- SrSnOTe [Pnma]: r²SCAN+rVV10 average self-force constant of Sr 91 N/m, average self-force constant of Sn 131 N/m, average self-force constant of O 142 N/m, average self-force constant of Te 64 N/m